DFT results

HfTiO4 in Pmc21 | DFT-PBEsol | volume of the conventional unit cell (12 atoms): 219.4 Å³ | volume per atom: 18.28 Å³
Co5 Mn1 O12 in C2/m, monoclinic | r2SCAN+U+rVV10 | unit cell volume: 358.6 Å³ | number of formula units Z: 2 | volume per atom: 9.960 Å³